First-principles data

orthorhombic GaB3Sb4 [Pmm2, No. 25] by SevenNet-l3i5 (machine-learned potential) -> unit cell volume 164.8 Å³, number of formula units Z 1
rhombohedral GdSiO [R-3m, No. 166] by DFT (r2SCAN) -> unit cell volume (hexagonal axes, Z = 6) 320.6 Å³, volume per atom 17.81 Å³
arsenopyrite-type FeSbS by PET-OMat-S (machine-learned potential) -> conventional cell volume (Z = 4) 199.5 Å³
monoclinic Cs3NaAu2AsP [Pm, No. 6] by DFT-LDA -> cell volume 270.9 Å³, number of formula units Z 1
tetragonal Nb5Si3 [I4/mcm, No. 140] by optB86b-vdW -> volume of the conventional unit cell 514.2 Å³, number of atoms in the cell 32
tetragonal Sb2O2Te [I4/mmm, No. 139] by DFT (r2SCAN) -> cell volume 186.9 Å³, number of formula units Z 2
Zn2InNO2 [Cmc21] by r²SCAN-L -> volume of the unit cell 317.9 Å³, number of formula units Z 4
tetragonal WMo3 [P4/nmm, No. 129] by N12 -> cell volume V 124.3 Å³, number of formula units Z 2
tetragonal AuI [P42/ncm, No. 138] by MS2 -> volume of the unit cell (Z = 4) 262.7 Å³
delta-Er2S3 [P21/m, No. 11] by BEEF-vdW -> unit cell volume 706.5 Å³, number of formula units Z 6
rhombohedral Hg2Cd3S4Se [R3m, No. 160] by Stillinger-Weber (force field) -> unit-cell volume (hexagonal axes) 765.6 Å³, number of atoms in the cell 30
orthorhombic ZnGeN2 [Pmc21, No. 26] by DFT (r2SCAN) -> unit-cell volume (8 atoms) 90.56 Å³, volume per atom 11.32 Å³
tetragonal SnGe2Te3 [P4/mmm, No. 123] by DFT (PBE) -> volume of the conventional unit cell 353.2 Å³, number of formula units Z 2, volume per atom 29.44 Å³
trigonal InAl2 [P-3m1, No. 164] by DFT (PBE) -> cell volume V (3 atoms) 61.22 Å³, volume per atom 20.41 Å³
rhombohedral MnAl3C3 [R3m, No. 160] by DFT (r2SCAN) -> conventional cell volume (hexagonal axes, Z = 3) 240.7 Å³, volume per atom 11.46 Å³
monoclinic YAu2Te3 [C2/m, No. 12] by r²SCAN+rVV10 -> volume of the conventional unit cell (Z = 4) 685.2 Å³
monoclinic KCe(SO4)2·H2O [P21/c, No. 14] by r²SCAN+U -> unit cell volume 787.2 Å³, number of formula units Z 4
L21 Pd2MnAl by DFT (r2SCAN) -> unit cell volume 232.8 Å³, number of atoms in the cell 16
orthorhombic BaMg4In [Cmcm, No. 63] by DFT (r2SCAN) -> unit-cell volume (Z = 4) 696.7 Å³, volume per atom 29.03 Å³
Ba2CaIn2Sb4 [C2/m] by MACE-MPA-0 (machine-learned potential) -> volume of the unit cell 623.7 Å³, number of formula units Z 2, volume per atom 34.65 Å³
trigonal Be2(NH3)B2N2F4 [P3, No. 143] by r²SCAN+rVV10 -> unit cell volume (28 atoms) 291.2 Å³
α-Sn [Fd-3m] by GFN1-xTB (tight binding) -> unit cell volume (8 atoms) 275.5 Å³
monoclinic YCuSTe [P21/c, No. 14] by hybrid DFT (HSE06) -> conventional cell volume (16 atoms) 346.1 Å³
monoclinic Sc2Te2S [C2/c, No. 15] by DFT (PBEsol) -> cell volume V 502.8 Å³, number of atoms in the cell 20, volume per atom 25.14 Å³